r2SCAN meta-GGA predicts that tetragonal Al5IrZr (P4/mmm, tetragonal) has a mean atomic volume of 17 Å³/atom.
r²SCAN+rVV10 predicts that I41/amd WB(001) on P-3m1 SrZn2As2(0001) (remark: this method failed a lab check: work of separation) has an interface separation energy of 1.39 J m⁻².
WC predicts that tetragonal Ru3WTi2Ta2 (P4mm, tetragonal) has a calculated bandgap of 0.0 eV.
HSE06 + SOC gives valence-band holes in rhombohedral ZrCaN2 (R-3m, rhombohedral) a 900 K Seebeck coefficient when doped to 1e+18 carriers per cubic centimeter of 631 μV/K, a 900 K Seebeck coefficient when doped to 1e+19 carriers per cubic centimeter of 434 μV/K, a 900 K Seebeck coefficient when doped to 1e+20 carriers per cubic centimeter of 246 μV/K and a 900 K Seebeck coefficient when doped to 1e+21 carriers per cubic centimeter of 115 μV/K.
HSE06 hybrid DFT gives Sr2Ag3 (Immm) (remark: doubtful: it relaxed to a cell whose proportions differ from the given one's by over 8%) a formation energy per atom of -0.2 eV/atom.
r2SCAN meta-GGA predicts that orthorhombic BiRhLa (Pnma, orthorhombic) has a real relative permittivity (n² − k²) at 633 nm of 8.2 and an ε2 at 633 nm of 13.
r2SCAN meta-GGA predicts that FeCoPt (P63/mmc) has a principal component of the electric field gradient at the iron site of 5.53 ×10²¹ V/m², a quadrupole asymmetry parameter for iron of 0.00, a principal component of the electric field gradient at the cobalt site of 9.05 ×10²¹ V/m², a quadrupole asymmetry parameter for cobalt of 0.00, a magnitude of CQ(Co) of 91.9 MHz and a highest nuclear quadrupole resonance frequency of cobalt of 19.7 MHz.
r2SCAN meta-GGA predicts that rhombohedral PbScIn5HfB8O24 (R3, rhombohedral) has a mean atomic volume of 11 Å³/atom.
r2SCAN meta-GGA gives Ba2La2SbAs (Cmcm) a mean atomic volume of 36 Å³/atom.
r2SCAN meta-GGA predicts that orthorhombic SnNi2Ca (Pmma, orthorhombic) has a formation energy per atom of -0.3 eV/atom.
r2SCAN meta-GGA gives orthorhombic Rh5RuSc6 (Cmmm, orthorhombic) a ⟨V_Bader⟩(Sc) of 10.0 Å^3, a ⟨V_Bader⟩(Ru) of 22.9 Å^3 and a ⟨V_Bader⟩(Rh) of 22.9 Å^3.
HISS+SOC predicts that a (010) slab of monoclinic AgBaSbSe3 (P21/m, monoclinic) (8.5 Å thick film) has a conduction band minimum below the vacuum level of 3.1 eV.